Computed values

Calculations on cubic MgRhAgIn (F4̄3m, cubic) with r²SCAN yield an absorption of a small sphere in water (400 to 700 nm) of 28 μm²/μm³ and an absorption of a small sphere in water (700 to 1350 nm) of 5.9 μm²/μm³.
Calculations on tetragonal LaRuSn₃ (I4mm, tetragonal) with r²SCAN yield an absorption of a small sphere in water (400 to 700 nm) of 14 μm²/μm³ and an absorption of a small sphere in water (700 to 1350 nm) of 4.4 μm²/μm³.
With r²SCAN, we obtain for La3Pd2In9 (Immm) an absorption of a small sphere in water (400 to 700 nm) of 15 μm²/μm³ and an absorption of a small sphere in water (700 to 1350 nm) of 4.0 μm²/μm³.
Calculations on Sc6CSe3S2 (C2/m) with r²SCAN yield an absorption of a small sphere in water (400 to 700 nm) of 16 μm²/μm³ and an absorption of a small sphere in water (700 to 1350 nm) of 15 μm²/μm³.
With r²SCAN, we obtain for tetragonal LaYbOs₂Si₂ (P4mm, tetragonal) an absorption of a small sphere in water (400 to 700 nm) of 16 μm²/μm³ and an absorption of a small sphere in water (700 to 1350 nm) of 6.1 μm²/μm³.
With r²SCAN, we obtain for orthorhombic Zr₃RhS (Cmcm, orthorhombic) an absorption of a small sphere in water (400 to 700 nm) of 17 μm²/μm³ and an absorption of a small sphere in water (700 to 1350 nm) of 4.2 μm²/μm³.
With r²SCAN, we obtain for hexagonal Ti₄GaSiC₂ (P6̄m2, hexagonal) an absorption of a small sphere in water (400 to 700 nm) of 14 μm²/μm³ and an absorption of a small sphere in water (700 to 1350 nm) of 4.9 μm²/μm³.
With r²SCAN, we obtain for monoclinic MgSc₂TaN₄ (P2/m, monoclinic) an absorption of a small sphere in water (400 to 700 nm) of 6.6 μm²/μm³ and an absorption of a small sphere in water (700 to 1350 nm) of 27 μm²/μm³.